Computed values

Task: estimate the PBEsol+DMFT result for TiCo3B2 (P6/mmm).
Answer: electronic heat capacity coefficient γ 11.748 mJ/(mol K²)

Task: estimate the r²SCAN result for Ba6IrAg2Au (P21/c).
Answer: energy above hull 19 meV/atom, cohesive energy 3.19 eV/atom, states at Fermi level 0.58 per eV per atom, unenhanced Sommerfeld coefficient 13.6 mJ/(mol K²), density 5.75 g/cm³ and formation energy with spin-orbit coupling -0.321 eV/atom

Q: What does r²SCAN give for ScNi4Rh (F-43m)?
A: The energy above hull is 50 meV/atom, the cohesive energy is 4.99 eV/atom, the states at Fermi level is 1.01 per eV per atom, the unenhanced Sommerfeld coefficient is 14.34 mJ/(mol K²) and the density is 8.48 g/cm³.

Q: What does PBEsol+DMFT give for Cr5Ir (P4/mmm) (-3% biaxial strain in the (100) plane)?
A: The electronic heat capacity coefficient γ is 33.066 mJ/(mol K²).

Q: What does PBEsol+DMFT give for Nb2V3W3 (Cmmm)?
A: The electronic heat capacity coefficient γ is 27.320 mJ/(mol K²).

Q: What does r2SCAN+rVV10 give for Nb3Cl8 (P-3m1)?
A: The isochoric heat capacity (50 K) is 50 J/(mol K), the isochoric heat capacity (100 K) is 134 J/(mol K), the isochoric heat capacity (200 K) is 220 J/(mol K), the isochoric heat capacity (298 K) is 248 J/(mol K), the isochoric heat capacity (600 K) is 267 J/(mol K) and the isochoric heat capacity (1000 K) is 272 J/(mol K).

Task: estimate the r²SCAN result for ScWB2 (P2/c).
Answer: energy above hull 103 meV/atom, cohesive energy 6.67 eV/atom, states at Fermi level 0.30 per eV per atom, unenhanced Sommerfeld coefficient 2.84 mJ/(mol K²), density 9.29 g/cm³ and formation energy with spin-orbit coupling -0.565 eV/atom

When AgInTe2 (I-42d) is measured, the linear thermal expansion coefficient is 5.5 10⁻⁶/K.
Task: estimate the PBEsol result for AgInTe2 (P-4m2).
Answer: lowest optical phonon at the zone centre (negative if imaginary) 32.04 cm⁻¹, mean linear thermal expansion coefficient at 300 K 5.174 10⁻⁶/K, mean Grüneisen parameter at 300 K 0.566, heat capacity at constant pressure at 300 K 97.56 J/(mol K) and entropy at 298.15 K 189.40 J/(mol K)

Q: What does r²SCAN give for Sc2Au4ZnGa (R-3m)?
A: The energy above hull is 52 meV/atom, the cohesive energy is 3.89 eV/atom, the states at Fermi level is 0.43 per eV per atom, the unenhanced Sommerfeld coefficient is 8.16 mJ/(mol K²), the density is 11.97 g/cm³ and the formation energy with spin-orbit coupling is -0.654 eV/atom.

Task: estimate the r²SCAN result for Pr3Ru2Ge2 (Pbcm).
Answer: energy above hull 11 meV/atom, states at Fermi level 0.36 per eV per atom, unenhanced Sommerfeld coefficient 5.88 mJ/(mol K²) and density 8.07 g/cm³

Task: estimate the PBEsol+DMFT result for Sc2Ti2CBi2 (I4/mmm).
Answer: electronic heat capacity coefficient γ 10.892 mJ/(mol K²)

Task: estimate the PBEsol+DMFT result for V3C2N (Immm) (+1.5% biaxial strain in the (001) plane, other dimensions held).
Answer: electronic heat capacity coefficient γ 12.498 mJ/(mol K²)

Q: What does r²SCAN give for Ba2Au3GaAl4 (P-4m2)?
A: The energy above hull is 33 meV/atom, the cohesive energy is 3.75 eV/atom, the states at Fermi level is 0.53 per eV per atom, the unenhanced Sommerfeld coefficient is 12.4 mJ/(mol K²), the density is 7.65 g/cm³ and the formation energy with spin-orbit coupling is -0.613 eV/atom.

Task: estimate the PBEsol+DMFT result for ZrTiIr6 (Fm-3m) (1 + 1 superlattice).
Answer: electronic heat capacity coefficient γ 13.616 mJ/(mol K²)

Task: estimate the r2SCAN+rVV10 result for glassy SiCN (atomic ratio Si:C:N = 79:10:11, 2.364 g/cc) (remark: a learned potential made the glass).
Answer: vibrational entropy at 300 K 2.07 k_B per atom and zero-point energy 73.1 meV/atom

Experimentally, BeF2 (quartz type, P3121) has a standard entropy of 53.35 J/(mol K) (298 K).
Q: What does r²SCAN give for α-cristobalite BeF2 (P41212)?
A: The vibrational entropy (50 K) is 5.4 J/(mol K), the vibrational entropy (100 K) is 15.3 J/(mol K), the vibrational entropy (200 K) is 35.4 J/(mol K), the vibrational entropy (298 K) is 52.8 J/(mol K), the vibrational entropy (600 K) is 93.6 J/(mol K) and the vibrational entropy (1000 K) is 128.7 J/(mol K).

Q: What does r²SCAN give for WMo3 (C2/m)?
A: The energy above hull is 2 meV/atom, the cohesive energy is 6.22 eV/atom, the states at Fermi level is 0.49 per eV per atom, the unenhanced Sommerfeld coefficient is 4.68 mJ/(mol K²), the density is 12.47 g/cm³ and the formation energy with spin-orbit coupling is 0.004 eV/atom.

Task: estimate the PBEsol+DMFT result for Mo2Al3 (I4/mmm).
Answer: electronic heat capacity coefficient γ 6.630 mJ/(mol K²)

Task: estimate the r²SCAN result for Sc6MnCo2 (Immm).
Answer: energy above hull 46 meV/atom, cohesive energy 4.20 eV/atom, states at Fermi level 0.90 per eV per atom, unenhanced Sommerfeld coefficient 19.08 mJ/(mol K²) and density 4.12 g/cm³

Q: What does PBEsol+DMFT give for Sc2TiO (Cmmm) (on the lattice of Sc2ZrO)?
A: The electronic heat capacity coefficient γ is 10.708 mJ/(mol K²).

Q: What does r2SCAN+rVV10 give for Sr2BiSe4 (Pbam)?
A: The energy above hull is 105 meV/atom, the cohesive energy is 3.89 eV/atom, the states at Fermi level is 0.59 per eV per atom, the unenhanced Sommerfeld coefficient is 9.73 mJ/(mol K²), the density is 5.60 g/cm³ and the formation energy with spin-orbit coupling is -1.388 eV/atom.

Task: estimate the PBEsol+DMFT result for Sc4IrNi2Zn (R-3m) (-1% uniaxial strain along [1-100]).
Answer: electronic heat capacity coefficient γ 14.064 mJ/(mol K²)

Q: What does r²SCAN give for Hf3Ti3In2 (Pmmm)?
A: The energy above hull is 18 meV/atom, the cohesive energy is 4.91 eV/atom, the states at Fermi level is 0.70 per eV per atom, the unenhanced Sommerfeld coefficient is 13.20 mJ/(mol K²), the density is 9.44 g/cm³ and the formation energy with spin-orbit coupling is -0.174 eV/atom.

Q: What does r²SCAN give for orthorhombic La2TiO5?
A: The isochoric heat capacity (50 K) is 28.8 J/(mol K), the isochoric heat capacity (100 K) is 72.8 J/(mol K), the isochoric heat capacity (200 K) is 132.0 J/(mol K), the isochoric heat capacity (298 K) is 160.0 J/(mol K), the isochoric heat capacity (600 K) is 187.2 J/(mol K) and the isochoric heat capacity (1000 K) is 195.2 J/(mol K).

Q: What does PBEsol+DMFT give for VRh3 (Pm-3m) (+1.6% biaxial strain in the (111) plane)?
A: The electronic heat capacity coefficient γ is 6.808 mJ/(mol K²).

Q: What does r²SCAN give for Ti4Pd5Al (Pmmm)?
A: The energy above hull is 43 meV/atom, the cohesive energy is 4.88 eV/atom, the states at Fermi level is 0.67 per eV per atom, the unenhanced Sommerfeld coefficient is 15.8 mJ/(mol K²) and the density is 8.17 g/cm³.

Task: estimate the r2SCAN+U result for GaCrSnO6 (P42nm).
Answer: isochoric heat capacity (50 K) 17.1 J/(mol K), isochoric heat capacity (100 K) 56.7 J/(mol K), isochoric heat capacity (200 K) 126.0 J/(mol K), isochoric heat capacity (298 K) 165.6 J/(mol K), isochoric heat capacity (600 K) 206.1 J/(mol K) and isochoric heat capacity (1000 K) 217.8 J/(mol K)

Task: estimate the r²SCAN result for CuSn:Zn,In (2 Zn_Cu per 10 Cu sites, 5 In_Sn per 10 Sn sites).
Answer: volume change on forming from the elements -2.78 %, heat of formation -0.0346 eV/atom and energy above competing phases 0.017 eV/atom

Task: estimate the r²SCAN result for Sr2Ag3AuZn4 (P-4m2).
Answer: energy above hull 50 meV/atom, cohesive energy 2.44 eV/atom, states at Fermi level 0.45 per eV per atom, unenhanced Sommerfeld coefficient 10.6 mJ/(mol K²), density 7.36 g/cm³ and formation energy with spin-orbit coupling -0.288 eV/atom

Q: What does r²SCAN give for Sr2ScPd3Sb4 (P-4m2)?
A: The energy above hull is 71 meV/atom, the cohesive energy is 3.93 eV/atom, the states at Fermi level is 0.49 per eV per atom, the unenhanced Sommerfeld coefficient is 11.5 mJ/(mol K²), the density is 6.95 g/cm³ and the formation energy with spin-orbit coupling is -0.915 eV/atom.

Task: estimate the r²SCAN result for HfAuZn2 (F-43m).
Answer: energy above hull 64 meV/atom, cohesive energy 3.49 eV/atom, states at Fermi level 0.30 per eV per atom, unenhanced Sommerfeld coefficient 2.80 mJ/(mol K²), density 12.64 g/cm³ and formation energy with spin-orbit coupling -0.325 eV/atom

Task: estimate the r²SCAN result for HfZrCu2 (P4/mmm).
Answer: energy above hull 54 meV/atom, cohesive energy 5.08 eV/atom, states at Fermi level 0.62 per eV per atom, unenhanced Sommerfeld coefficient 5.84 mJ/(mol K²), density 9.64 g/cm³ and formation energy with spin-orbit coupling -0.122 eV/atom